Q: What does r²SCAN+rVV10 with HSE06 band edges give for a substitutional iron impurity at the terbium site in trigonal Tb2SiCl2 (P-3m1) (growth conditions most conducive to defect formation)?
A: The formation energy (charge +2, Fermi level at VBM) is 3.31 eV, the formation energy (charge +1, Fermi level at VBM) is 3.27 eV, the formation energy (charge 0, Fermi level at VBM) is 3.25 eV, the formation energy (charge -1, Fermi level at VBM) is 3.40 eV and the formation energy (charge -2, Fermi level at VBM) is 4.06 eV.

Q: What does r²SCAN with HSE06 band edges give for a phosphorus interstitial defect in tetragonal HfSiO4 (I4_1/amd) (growth conditions most conducive to defect formation) (remark: further charges may be stable)?
A: The formation energy (charge -2, Fermi level at VBM) is 17.36 eV and the formation energy (charge -3, Fermi level at VBM) is 22.08 eV.

Task: estimate the r²SCAN with HSE06 band edges result for a substitutional promethium impurity at the copper site in cubic Cu2O (Pn-3m) (growth conditions most conducive to defect formation) (remark: further charges may be stable).
Answer: formation energy (charge +2, Fermi level at VBM) 1.52 eV

Q: What does r²SCAN with HSE06 band edges give for interstitial strontium in orthorhombic Ba2SrO3 (Immm) (growth conditions most conducive to defect formation) (remark: further charges may be stable)?
A: The formation energy (charge 0, Fermi level at VBM) is 5.57 eV.

Task: estimate the r²SCAN with HSE06 band edges result for a substitutional carbon impurity at the nitrogen site in wurtzite GaN (growth conditions most conducive to defect formation).
Answer: formation energy (charge +1, Fermi level at VBM) 2.71 eV, formation energy (charge 0, Fermi level at VBM) 2.60 eV and formation energy (charge -1, Fermi level at VBM) 3.57 eV

Q: What does r²SCAN with HSE06 band edges give for interstitial Li in BeCN2 (I-4m2) (in equilibrium with the phases into which the crystal would decompose) (remark: further charges may be stable)?
A: The formation energy (charge +1, Fermi level at VBM) is -0.31 eV and the formation energy (charge 0, Fermi level at VBM) is 2.78 eV.

Q: What does r²SCAN with HSE06 band edges give for a substitutional chlorine impurity at the oxygen site in monoclinic HfAs2O7 (P2_1/c) (Wyckoff 4e, fractional coordinates (0.4, 0.22, 0.91), defect formation energy minimized over allowed chemical potentials)?
A: The formation energy (charge +1, Fermi level at VBM) is -1.37 eV, the formation energy (charge 0, Fermi level at VBM) is 2.43 eV and the formation energy (charge -1, Fermi level at VBM) is 5.17 eV.

Q: What does r²SCAN with HSE06 band edges give for interstitial Zn in MgZn3S4 (P-43m) (in the growth that favours it most) (remark: further charges may be stable)?
A: The formation energy (charge +2, Fermi level at VBM) is -1.84 eV, the formation energy (charge 0, Fermi level at VBM) is 3.53 eV, the formation energy (charge -1, Fermi level at VBM) is 7.05 eV, the formation energy (charge -2, Fermi level at VBM) is 10.89 eV and the formation energy (charge -3, Fermi level at VBM) is 15.16 eV.

Task: estimate the r²SCAN+rVV10 with HSE06 band edges result for interstitial tellurium in orthorhombic Sc2TeS2 (Immm) (growth conditions most conducive to defect formation).
Answer: formation energy (charge +4, Fermi level at VBM) 0.47 eV, formation energy (charge +3, Fermi level at VBM) 0.69 eV, formation energy (charge +2, Fermi level at VBM) 0.89 eV, formation energy (charge +1, Fermi level at VBM) 0.78 eV and formation energy (charge 0, Fermi level at VBM) 0.45 eV

Task: estimate the r²SCAN with HSE06 band edges result for a substitutional chlorine impurity at the oxygen site in ZnAl2O4 spinel (Fd-3m) (growth conditions most conducive to defect formation) (remark: further charges may be stable).
Answer: formation energy (charge +1, Fermi level at VBM) -0.81 eV

Task: estimate the r²SCAN with HSE06 band edges result for Zn on Al's site in ZnAl10O16 (R3m) (site 3a at 0 0 0.62, in the growth that favours it most) (remark: further charges may be stable).
Answer: formation energy (charge 0, Fermi level at VBM) 1.06 eV and formation energy (charge -1, Fermi level at VBM) 2.35 eV

Q: What does r²SCAN+rVV10 with HSE06 band edges give for a substitutional nitrogen impurity at the tellurium site in rhombohedral Zn4TeSe3 (R3m) (growth conditions most conducive to defect formation)?
A: The formation energy (charge 0, Fermi level at VBM) is 1.55 eV and the formation energy (charge -1, Fermi level at VBM) is 1.63 eV.

Q: What does r²SCAN with HSE06 band edges give for Al on Mg's site in Mg2Si (Fm-3m) (in the growth that favours it most) (remark: further charges may be stable)?
A: The formation energy (charge +1, Fermi level at VBM) is -0.06 eV and the formation energy (charge 0, Fermi level at VBM) is 0.49 eV.

Task: estimate the r²SCAN+rVV10 with HSE06 band edges result for interstitial palladium in monoclinic PdSeO3 (C2/m) (equilibrated with the crystal's decomposition phases).
Answer: formation energy (charge +2, Fermi level at VBM) 0.89 eV, formation energy (charge +1, Fermi level at VBM) 0.90 eV, formation energy (charge 0, Fermi level at VBM) 1.96 eV and formation energy (charge -1, Fermi level at VBM) 4.45 eV

Task: estimate the r²SCAN+rVV10 with HSE06 band edges result for a tellurium vacancy in monoclinic BiSb7Te12 (C2/m) (Wyckoff 8j, (x, y, z) = (0.03, 0.38, 0.35), defect E_f minimized over growth conditions) (remark: further charges may be stable).
Answer: formation energy (charge +2, Fermi level at VBM) 1.02 eV, formation energy (charge +1, Fermi level at VBM) 1.32 eV and formation energy (charge 0, Fermi level at VBM) 1.36 eV

Q: What does r²SCAN+rVV10 with HSE06 band edges give for a selenium-on-cadmium antisite defect in rhombohedral Cd5SeS4 (R3m) (3a (0, 0, 0.8), allowed μi giving the lowest defect ΔHf) (remark: further charges may be stable)?
A: The formation energy (charge +2, Fermi level at VBM) is 1.50 eV, the formation energy (charge +1, Fermi level at VBM) is 1.48 eV, the formation energy (charge 0, Fermi level at VBM) is 1.82 eV, the formation energy (charge -1, Fermi level at VBM) is 3.36 eV and the formation energy (charge -2, Fermi level at VBM) is 5.01 eV.

Q: What does r²SCAN with HSE06 band edges give for a potassium-on-magnesium antisite defect in parascandolaite (KMgF3) (growth conditions most conducive to defect formation) (remark: further charges may be stable)?
A: The formation energy (charge -1, Fermi level at VBM) is 5.53 eV.

Q: What does r²SCAN with HSE06 band edges give for a gold vacancy in monoclinic AuInS (P2_1/c) (growth conditions most conducive to defect formation)?
A: The formation energy (charge +1, Fermi level at VBM) is 0.85 eV and the formation energy (charge -1, Fermi level at VBM) is 2.00 eV.

Q: What does r²SCAN with HSE06 band edges give for Ti on Ta's site in Sr2InTaO6 (I4/m) (in the growth that favours it most) (remark: further charges may be stable; The perfect crystal gains by a distortion that a defect or a carrier set off in another calculation, so it is probably unstable at 0 K, and these numbers are for the undistorted form)?
A: The formation energy (charge +1, Fermi level at VBM) is 0.49 eV, the formation energy (charge 0, Fermi level at VBM) is 1.47 eV, the formation energy (charge -1, Fermi level at VBM) is 2.66 eV and the formation energy (charge -2, Fermi level at VBM) is 8.07 eV.

Q: What does r²SCAN+rVV10 with HSE06 band edges give for an oxygen-on-arsenic antisite defect in tetragonal Sr4As2O (I4/mmm) (growth conditions most conducive to defect formation)?
A: The formation energy (charge 0, Fermi level at VBM) is 1.85 eV, the formation energy (charge -1, Fermi level at VBM) is 3.69 eV and the formation energy (charge -2, Fermi level at VBM) is 6.00 eV.

Q: What does r²SCAN with HSE06 band edges give for a bismuth-on-aluminum antisite defect in rhombohedral BiAlO3 (R3c) (growth conditions most conducive to defect formation) (remark: further charges may be stable)?
A: The formation energy (charge 0, Fermi level at VBM) is 3.39 eV.

Q: What does r²SCAN with HSE06 band edges give for interstitial Ru in α-AlF3 (R-3c) (in the growth that favours it most) (remark: further charges may be stable)?
A: The formation energy (charge +2, Fermi level at VBM) is -3.32 eV, the formation energy (charge 0, Fermi level at VBM) is 8.97 eV, the formation energy (charge -1, Fermi level at VBM) is 17.43 eV and the formation energy (charge -2, Fermi level at VBM) is 27.15 eV.